First-principles data

When Zn4Se3S (P-43m) is calculated with r²SCAN, the volume at 300 K is 22.11 Å³/atom, the density at 300 K is 4.98 g/cm³, the static bulk modulus is 68 GPa, the bulk modulus at 0 K is 67 GPa, the bulk modulus at 300 K is 66 GPa and the heat capacity at constant pressure at 300 K is 188.8 J/(mol K).
When BaCaMgAu2 (I-4m2) is calculated with r²SCAN, the energy above hull is 82 meV/atom, the cohesive energy is 3.18 eV/atom, the states at Fermi level is 0.64 per eV per atom, the unenhanced Sommerfeld coefficient is 7.55 mJ/(mol K²), the density is 7.05 g/cm³ and the formation energy with spin-orbit coupling is -0.657 eV/atom.
When MgCu2Ga4 (C2/m, #12) is calculated with r²SCAN, the energy above hull is 130 meV/atom, the cohesive energy is 3.00 eV/atom, the states at Fermi level is 0.29 per eV per atom, the unenhanced Sommerfeld coefficient is 4.76 mJ/(mol K²) and the density is 6.45 g/cm³.
When NiRhPt2 (I4/mmm) is calculated with r²SCAN, the energy above hull is 24 meV/atom, the cohesive energy is 5.43 eV/atom, the states at Fermi level is 1.14 per eV per atom, the unenhanced Sommerfeld coefficient is 10.72 mJ/(mol K²), the density is 16.43 g/cm³ and the formation energy with spin-orbit coupling is -0.068 eV/atom.
We ran r2SCAN+U on FeTi4(PO4)6 (P-1, #2) and found that its isochoric heat capacity (50 K) is 74 J/(mol K), its isochoric heat capacity (100 K) is 214 J/(mol K), its isochoric heat capacity (200 K) is 427 J/(mol K), its isochoric heat capacity (298 K) is 560 J/(mol K), its isochoric heat capacity (600 K) is 749 J/(mol K) and its isochoric heat capacity (1000 K) is 822 J/(mol K).
When YScS (P3m1, #156) is calculated with r²SCAN, the energy above hull is 79 meV/atom, the cohesive energy is 5.13 eV/atom, the states at Fermi level is 0.53 per eV per atom, the unenhanced Sommerfeld coefficient is 3.72 mJ/(mol K²) and the density is 3.92 g/cm³.
We ran r²SCAN on ScTiFe2 (P4/mmm) and found that its energy above hull is 138 meV/atom, its cohesive energy is 4.56 eV/atom, its states at Fermi level is 0.98 per eV per atom, its unenhanced Sommerfeld coefficient is 9.24 mJ/(mol K²) and its density is 5.52 g/cm³.
When ordered Rb1.5Na0.5USe3 (C2/m, #12) is calculated with r2SCAN+rVV10, the energy above hull is 0.0 meV/atom, the cohesive energy is 4.24 eV/atom, the states at Fermi level is 0.18 per eV per atom, the unenhanced Sommerfeld coefficient is 2.52 mJ/(mol K²), the density is 5.48 g/cm³ and the formation energy with spin-orbit coupling is -1.586 eV/atom.
We ran r²SCAN on Mg4ZnGa2 (R-3m, #166) and found that its energy above hull is 68 meV/atom, its cohesive energy is 2.09 eV/atom, its states at Fermi level is 0.36 per eV per atom, its unenhanced Sommerfeld coefficient is 5.95 mJ/(mol K²) and its density is 3.62 g/cm³.
When a (110)-oriented ScPd5Zn4 surface (P4/mmm, #123) (slab thickness = 9.0 Å) is calculated with PBEsol+DMFT, the electronic heat capacity coefficient γ is 6.36 mJ/(mol K²).
When MgAu14Ge (Amm2, #38) is calculated with r²SCAN, the energy above hull is 57 meV/atom, the cohesive energy is 3.39 eV/atom, the states at Fermi level is 0.33 per eV per atom, the unenhanced Sommerfeld coefficient is 12.3 mJ/(mol K²), the density is 16.9 g/cm³ and the formation energy with spin-orbit coupling is -0.050 eV/atom.
We ran r²SCAN on Nb3VS6 (P6322, #182) and found that its energy above hull is 0.0 meV/atom, its cohesive energy is 5.58 eV/atom, its states at Fermi level is 0.04 per eV per atom, its unenhanced Sommerfeld coefficient is 0.8 mJ/(mol K²) and its density is 4.87 g/cm³.
We ran r²SCAN on bulk PdSn and found that its volume change on forming from the elements is -8.48 %, its heat of formation is -111.0 kJ/mol, its energy above competing phases is -14.6 kJ/mol, its Young's modulus is 109 GPa, its bulk modulus is 110 GPa and its shear modulus is 41 GPa.
When CdNi2TeO6 (R3, #146) is calculated with harmonic phonons (r2SCAN+U, with PBEsol+U's Born charges), the ratio of the lowest phonon gap's upper edge to its lower (1 if there is no gap) by r2SCAN+U is 1.07, the zero-point energy by r2SCAN+U is 66.3 meV per atom, the vibrational entropy at 298 K by r2SCAN+U is 191 J/(mol K) and the harmonic heat capacity at 298 K by r2SCAN+U is 191 J/(mol K).
When Mg2Ag12Ga7 (P-3, #147) is calculated with r²SCAN, the energy above hull is 13 meV/atom, the cohesive energy is 2.79 eV/atom, the states at Fermi level is 0.30 per eV per atom, the unenhanced Sommerfeld coefficient is 15.1 mJ/(mol K²) and the density is 8.44 g/cm³.
We ran PBEsol+DMFT on Ni3N2 (R-3c, #167) and found that its electronic heat capacity coefficient γ is 20.065 mJ/(mol K²).